DFT results

AuNi$_2$Ti (P4/mmm) by DFT (r2SCAN) => bulk modulus 195 GPa
Sn$_4$Cu$_4$Sc$_3$ (Immm) by DFT (r2SCAN) => plasma frequency 3.03 eV, rms Fermi velocity 5.72 ×10⁵ m/s, resistivity times mean free path 33.1 ×10⁻¹⁶ Ω m², lowest plasma frequency 2.31 eV, highest plasma frequency 3.59 eV, resistivity times mean free path along best axis 25.3 ×10⁻¹⁶ Ω m²
SiSn (R3m), Sb on the Sn site (Sb$_\text{Sn}$) (site 2 of 5), doped with 20% antimony by DFT (r2SCAN) => lattice constant a 4.325 Å, lattice constant c 51.10 Å, mean distance from the doped site to its 4 nearest neighbours 2.607 Å, change in volume per atom 1.549 %
FeHf$_5$ (C2/m) by DFT (r2SCAN) => density of states within about 0.2 eV of the Fermi level 0.965 states/eV per atom
Fe(110) on top of Si$_3$N$_4$(0001) (α-silicon nitride type) by r2SCAN+rVV10 => spacing 1.41 Å
La$_5$Si$_3$/β-Ga$_2$O$_3$(100) Schottky junction by DFT (r2SCAN) => interface energy -3.45 J/m²
Ga$_3$Pt$_5$Sr (Cmcm) by DFT (r2SCAN) => plasma frequency 3.47 eV, rms Fermi velocity 4.86 ×10⁵ m/s, resistivity times mean free path 21.2 ×10⁻¹⁶ Ω m², lowest plasma frequency 2.94 eV, highest plasma frequency 3.78 eV, resistivity times mean free path along best axis 17.7 ×10⁻¹⁶ Ω m²
NdCsS$_2$ (P6$_3$/mmc) by r2SCAN+rVV10 and r2SCAN => electron Frohlich coupling 1.99, electron polaron binding 67 meV, electron polaron mass 0.79 m_e
HfYP$_2$ (R$\bar{3}$m) by DFT (r2SCAN) => states at the Fermi level 0.35 per eV per atom
CsCrN$_6$H$_{18}$Cl$_4$O$_8$ (R$\bar{3}$) by r2SCAN+U+rVV10 => bulk over shear modulus 2.77, longitudinal sound speed 3.82 km/s, transverse sound speed 1.89 km/s, mean sound speed 2.12 km/s, Debye temperature 285 K, minimum lattice thermal conductivity 0.87 W/(m K)
HfMoGe2 (R-3m) by DFT (PBEsol) (remark: without LO-TO splitting) => highest zone-center phonon 258 cm⁻¹
Al2Sn(BO3)2F2 (I41/amd) by DFT (r2SCAN) => electron Frohlich coupling 4.19, electron polaron binding 275 meV, electron polaron mass 3.6 m_e, hole Frohlich coupling 9.43, mean longitudinal polar phonon 62 meV
In$_3$ScS$_6$ (R$\bar{3}$) by DFT (PBEsol) => formation energy -0.91 eV per atom
BaF$_2$(110) [Fm$\bar{3}$m] on a GeTe(11$\bar{2}$0) [R3m] substrate by r2SCAN+rVV10 with HSE06 band edges => valence offset (film less substrate) -4.36 eV, conduction offset (film less substrate) 3.77 eV
GaIr$_4$Ca$_2$P$_3$ (P$\bar{4}$m2) by DFT (r2SCAN) => plasma frequency 3.48 eV, rms Fermi velocity 5.24 ×10⁵ m/s, resistivity times mean free path 22.0 ×10⁻¹⁶ Ω m², lowest plasma frequency 1.99 eV, highest plasma frequency 4.02 eV, resistivity times mean free path along best axis 16.5 ×10⁻¹⁶ Ω m²
MoEuO$_4$F (P2$_1$/c), T = 300 K by DFT (r2SCAN) => frequency below which heat is carried in 100 nm grains (50%) 52 cm-1, frequency below which heat is carried in 100 nm grains (90%) 337 cm-1
Ca$_3$BaGe$_4$O$_{12}$ (Pm), -2.4% (100) biaxial strain by DFT (PBEsol) (remark: doubtful) => hole mass (harmonic mean over directions) 1.145 m_e, energy relative to the unstrained cell 14.50 meV/atom
V$_4$Cs$_2$O$_9$ (I$\bar{4}$2d) by r2SCAN+U => energy above hull 0.0 meV/atom, density 4.06 g/cm³
MgBaS$_2$ (P2$_1$/c) by r2SCAN+rVV10 => electrons per atom (filled shells, Ba 5p) 6.0, band centre from the valence band top (filled shells, Ba 5p) -12.19 eV, electrons per atom (filled shells, S 3p) 5.4, band centre from the valence band top (filled shells, S 3p) -1.92 eV
Co$_3$Fe$_5$ (Pmmm) by DFT (r2SCAN) => reflectance (450 nm) 52 %, reflectance (550 nm) 52 %, reflectance (633 nm) 54 %, reflectance (650 nm) 54 %
Na2UPuS4 (P2/m) by hybrid DFT (HSE06) => calculated band gap 0.50 eV
Zr$_3$TeSe$_2$ (R32) by RPA@r2SCAN => formation energy -1.34 eV per atom
WV$_2$Si$_6$ (C222) by DFT (r2SCAN) => bulk modulus 201 GPa
CdAuO2 (P-1) by DFT (r2SCAN) => calculated least direct gap 1.52 eV, calculated band gap with spin-orbit coupling 1.18 eV
VGaF$_6$ (R$\bar{3}$), T = 600 K by r2SCAN+U => lattice thermal conductivity 4.8 W/(m K), isotopically pure lattice thermal conductivity 4.8 W/(m K), lattice thermal conductivity in 100 nm grains 4.2 W/(m K), lattice thermal diffusivity 1.5 mm²/s, isochoric heat capacity 3.26 MJ/(m³ K), heat capacity weighted anharmonic linewidth percent of frequency 5.1
Mg4Co3PtSb4 (P-43m) by DFT (PBEsol) => bulk modulus 100 GPa
γ-Na2BeF4 (Pnma) by hybrid DFT (HSE06) => calculated band gap 9.23 eV
Ca2IrO5 (Pnma), (001) surface by DFT (r2SCAN) (remark: perhaps lowered by a distortion) => surface energy 0.84 J/m²
Ta4SiSe8 (F-43m) by PET-MAD-S 1.6 (machine-learned potential) => lowest optical phonon at the zone centre (negative if imaginary) 60.05 cm⁻¹
C$_6$H$_{12}$CuN$_2$O$_4$ (P2$_1$/c) by r2SCAN+rVV10 => electron mass (along a) 17 m_e, electron mass (along b) 34 m_e
Ag2HgI4 (I-4) by r2SCAN + spin-orbit coupling => undoped Seebeck coefficient with scattering by density of states (900 K) -716 μV/K
strontium hexafluorosilicate (R$\bar{3}$), lattice fixed to that of SrGeF$_6$ by hybrid DFT (HSE06) (remark: doubtful) => electron effective mass 0.62 electron masses